Simulation summary

Holes in RbCd4As3 [R-3m] was studied in r2SCAN+SOC (remark: The undoped crystal's own electrons and holes change the coefficient by 10 μV/K or more up to 10¹⁹ per cm³ at 300 K, up to 10²⁰ at 600 K and up to 10²⁰ at 900 K, and the second set's often at heavier doping and lower temperature too. Those values, of which some even have their sign reversed, hang on the gap, and on giving electrons and holes the same relaxation time. r2SCAN usually makes a gap too narrow), where its maximum power factor per unit relaxation time (PF/τ) at room temperature equals 4.4 ×10¹⁰ W/(m K² s) and its maximum power factor per unit relaxation time (PF/τ) at 600 K equals 14 ×10¹⁰ W/(m K² s). Holes in Cd3Se2S [Cc] was studied in HSE06+SOC, where its maximum power factor per unit relaxation time (PF/τ) at room temperature equals 7.3 ×10¹⁰ W/(m K² s), its maximum power factor per unit relaxation time (PF/τ) at 600 K equals 24 ×10¹⁰ W/(m K² s) and its maximum power factor per unit relaxation time (PF/τ) at 900 K equals 43 ×10¹⁰ W/(m K² s). Holes in Al3BC [P63/mmc] was studied in r2SCAN+SOC (remark: The undoped crystal's own electrons and holes change the coefficient by 10 μV/K or more up to 10¹⁸ per cm³ at 600 K and up to 10¹⁹ at 900 K, and the second set's often at heavier doping and lower temperature too. Those values hang on the gap, and on giving electrons and holes the same relaxation time. r2SCAN usually makes a gap too narrow. HSE06 gives these bands a gap of 0.99 eV), where its maximum power factor per unit relaxation time (PF/τ) at room temperature equals 13 ×10¹⁰ W/(m K² s), its maximum power factor per unit relaxation time (PF/τ) at 600 K equals 35 ×10¹⁰ W/(m K² s) and its maximum power factor per unit relaxation time (PF/τ) at 900 K equals 57 ×10¹⁰ W/(m K² s). Within HSE06+SOC, hole-type charge carriers in CdI2-type HfS₂ is found to have a maximum power factor per unit relaxation time (PF/τ) at room temperature of 11 ×10¹⁰ W/(m K² s), a maximum power factor per unit relaxation time (PF/τ) at 600 K of 29 ×10¹⁰ W/(m K² s) and a maximum power factor per unit relaxation time (PF/τ) at 900 K of 54 ×10¹⁰ W/(m K² s). Within r2SCAN+SOC, negative charge carriers (e⁻) in CaIr₂P₂ [P3₂21, #154] (remark: The undoped crystal's own electrons and holes change the coefficient by 10 μV/K or more up to 10¹⁸ per cm³ at 300 K, up to 10¹⁹ at 600 K and up to 10²⁰ at 900 K, and the second set's often at heavier doping and lower temperature too. Those values hang on the gap, and on giving electrons and holes the same relaxation time. r2SCAN usually makes a gap too narrow. HSE06 gives these bands a gap of 0.57 eV) is found to have a maximum power factor per unit relaxation time (PF/τ) at room temperature of 18 ×10¹⁰ W/(m K² s), a maximum power factor per unit relaxation time (PF/τ) at 600 K of 39 ×10¹⁰ W/(m K² s) and a maximum power factor per unit relaxation time (PF/τ) at 900 K of 49 ×10¹⁰ W/(m K² s). Electrons in Al7S10 [R32] was studied in r2SCAN+SOC, where its maximum power factor per unit relaxation time (PF/τ) at room temperature equals 9.3 ×10¹⁰ W/(m K² s), its maximum power factor per unit relaxation time (PF/τ) at 600 K equals 15 ×10¹⁰ W/(m K² s) and its maximum power factor per unit relaxation time (PF/τ) at 900 K equals 17 ×10¹⁰ W/(m K² s). Within HSE06+SOC, electrons in ZrP2Se6 [R3] is found to have a maximum power factor per unit relaxation time (PF/τ) at room temperature of 15 ×10¹⁰ W/(m K² s), a maximum power factor per unit relaxation time (PF/τ) at 600 K of 23 ×10¹⁰ W/(m K² s) and a maximum power factor per unit relaxation time (PF/τ) at 900 K of 25 ×10¹⁰ W/(m K² s). Electrons in Cu2HgSnSe4 [Pmn21] was studied in r2SCAN+SOC (remark: The undoped crystal's own electrons and holes change the coefficient by 10 μV/K or more up to 10¹⁸ per cm³ at 300 K, up to 10¹⁹ at 600 K and up to 10¹⁹ at 900 K, and the second set's often at heavier doping and lower temperature too. Those values hang on the gap, and on giving electrons and holes the same relaxation time. r2SCAN can close a real gap), where its maximum PF/τ at 900 K with a Seebeck coefficient of at least 100 μV/K in magnitude equals 12 ×10¹⁰ W/(m K² s). Within r2SCAN+SOC, negative charge carriers (e⁻) in In₆TeO₁₂ [R3̄, #148] is found to have a maximum power factor per unit relaxation time (PF/τ) at room temperature of 1.9 ×10¹⁰ W/(m K² s), a maximum power factor per unit relaxation time (PF/τ) at 600 K of 5.2 ×10¹⁰ W/(m K² s) and a maximum power factor per unit relaxation time (PF/τ) at 900 K of 9.4 ×10¹⁰ W/(m K² s). Within HSE06+SOC, negative charge carriers (e⁻) in Ag₅BiSe₄ [Immm, #71] is found to have a maximum PF/τ at room temperature with a Seebeck coefficient of at least 100 μV/K in magnitude of 8.4 ×10¹⁰ W/(m K² s) and a maximum PF/τ at 600 K with a Seebeck coefficient of at least 100 μV/K in magnitude of 22 ×10¹⁰ W/(m K² s). Within HSE06+SOC, electrons in MgZn7O8 [Cm] is found to have a maximum power factor per unit relaxation time (PF/τ) at room temperature of 2.1 ×10¹⁰ W/(m K² s), a maximum power factor per unit relaxation time (PF/τ) at 600 K of 5.9 ×10¹⁰ W/(m K² s) and a maximum power factor per unit relaxation time (PF/τ) at 900 K of 11 ×10¹⁰ W/(m K² s). Holes in Zr3Pd4Bi4 [I-42m] was studied in r2SCAN+SOC (remark: The undoped crystal's own electrons and holes change the coefficient by 10 μV/K or more up to 10¹⁹ per cm³ at 600 K and up to 10²⁰ at 900 K, and the second set's often at heavier doping and lower temperature too. Those values, of which some even have their sign reversed, hang on the gap, and on giving electrons and holes the same relaxation time. HSE06 gives these bands a gap of 0.54 eV), where its maximum PF/τ at room temperature with a Seebeck coefficient of at least 100 μV/K in magnitude equals 11 ×10¹⁰ W/(m K² s). Electrons in YCd4O(BO3)3 [Cm] was studied in r2SCAN+SOC, where its maximum power factor per unit relaxation time (PF/τ) at room temperature equals 2.6 ×10¹⁰ W/(m K² s), its maximum power factor per unit relaxation time (PF/τ) at 600 K equals 7.3 ×10¹⁰ W/(m K² s) and its maximum power factor per unit relaxation time (PF/τ) at 900 K equals 13 ×10¹⁰ W/(m K² s). Negative charge carriers (e⁻) in SrYAl₃O₇ [Cmm2, #35] was studied in r2SCAN+SOC, where its maximum power factor per unit relaxation time (PF/τ) at room temperature equals 2.8 ×10¹⁰ W/(m K² s), its maximum power factor per unit relaxation time (PF/τ) at 600 K equals 7.7 ×10¹⁰ W/(m K² s) and its maximum power factor per unit relaxation time (PF/τ) at 900 K equals 13 ×10¹⁰ W/(m K² s). Within DFT-HSE06, hole-type charge carriers in RbHoSe₂ [R3̄m, #166] is found to have a maximum power factor per unit relaxation time (PF/τ) at room temperature of 11 ×10¹⁰ W/(m K² s), a maximum power factor per unit relaxation time (PF/τ) at 600 K of 24 ×10¹⁰ W/(m K² s) and a maximum power factor per unit relaxation time (PF/τ) at 900 K of 37 ×10¹⁰ W/(m K² s). Within HSE06+SOC, hole-type charge carriers in Cs₂AgTaS₄ [Fddd, #70] is found to have a maximum power factor per unit relaxation time (PF/τ) at room temperature of 16 ×10¹⁰ W/(m K² s), a maximum power factor per unit relaxation time (PF/τ) at 600 K of 28 ×10¹⁰ W/(m K² s) and a maximum power factor per unit relaxation time (PF/τ) at 900 K of 38 ×10¹⁰ W/(m K² s). Negative charge carriers (e⁻) in WSiO₅ [C2/c, #15] was studied in HSE06+SOC, where its maximum power factor per unit relaxation time (PF/τ) at room temperature equals 17 ×10¹⁰ W/(m K² s), its maximum power factor per unit relaxation time (PF/τ) at 600 K equals 36 ×10¹⁰ W/(m K² s) and its maximum power factor per unit relaxation time (PF/τ) at 900 K equals 54 ×10¹⁰ W/(m K² s). Within HSE06+SOC, hole-type charge carriers in RuIn₃ [P4₂/mnm, #136] is found to have a maximum PF/τ at room temperature with a Seebeck coefficient of at least 100 μV/K in magnitude of 9.1 ×10¹⁰ W/(m K² s) and a maximum PF/τ at 600 K with a Seebeck coefficient of at least 100 μV/K in magnitude of 30 ×10¹⁰ W/(m K² s). Within r2SCAN+SOC, holes in Ba2CaPd3O6 [Fmmm] is found to have a maximum power factor per unit relaxation time (PF/τ) at room temperature of 9.5 ×10¹⁰ W/(m K² s), a maximum power factor per unit relaxation time (PF/τ) at 600 K of 7.9 ×10¹⁰ W/(m K² s) and a maximum power factor per unit relaxation time (PF/τ) at 900 K of 6.8 ×10¹⁰ W/(m K² s). Negative charge carriers (e⁻) in Rb₃TlO₃ [P2₁/c, #14] was studied in HSE06+SOC, where its maximum power factor per unit relaxation time (PF/τ) at room temperature equals 2.8 ×10¹⁰ W/(m K² s), its maximum power factor per unit relaxation time (PF/τ) at 600 K equals 7.6 ×10¹⁰ W/(m K² s) and its maximum power factor per unit relaxation time (PF/τ) at 900 K equals 13 ×10¹⁰ W/(m K² s). Negative charge carriers (e⁻) in La₂Sn₂O₇ [Fd3̄m, #227] was studied in HSE06+SOC, where its maximum power factor per unit relaxation time (PF/τ) at room temperature equals 2.4 ×10¹⁰ W/(m K² s), its maximum power factor per unit relaxation time (PF/τ) at 600 K equals 6.7 ×10¹⁰ W/(m K² s) and its maximum power factor per unit relaxation time (PF/τ) at 900 K equals 12 ×10¹⁰ W/(m K² s). Within r2SCAN+SOC, hole-type charge carriers in CdBeS₂ [I4̄2d, #122] is found to have a maximum power factor per unit relaxation time (PF/τ) at room temperature of 16 ×10¹⁰ W/(m K² s), a maximum power factor per unit relaxation time (PF/τ) at 600 K of 45 ×10¹⁰ W/(m K² s) and a maximum power factor per unit relaxation time (PF/τ) at 900 K of 64 ×10¹⁰ W/(m K² s). Negative charge carriers (e⁻) in GaF₃ [Cmcm, #63] was studied in r2SCAN+SOC, where its maximum power factor per unit relaxation time (PF/τ) at room temperature equals 3.0 ×10¹⁰ W/(m K² s), its maximum power factor per unit relaxation time (PF/τ) at 600 K equals 8.4 ×10¹⁰ W/(m K² s) and its maximum power factor per unit relaxation time (PF/τ) at 900 K equals 15 ×10¹⁰ W/(m K² s). Hole-type charge carriers in BaCaMgP₂ [Cmc2₁, #36] was studied in r2SCAN+SOC (remark: The undoped crystal's own electrons and holes change the coefficient by 10 μV/K or more up to 10¹⁸ per cm³ at 900 K, and the second set's often at heavier doping and lower temperature too. Those values hang on the gap, and on giving electrons and holes the same relaxation time. r2SCAN usually makes a gap too narrow. HSE06 gives these bands a gap of 1.38 eV), where its maximum power factor per unit relaxation time (PF/τ) at room temperature equals 4.8 ×10¹⁰ W/(m K² s), its maximum power factor per unit relaxation time (PF/τ) at 600 K equals 14 ×10¹⁰ W/(m K² s) and its maximum power factor per unit relaxation time (PF/τ) at 900 K equals 24 ×10¹⁰ W/(m K² s).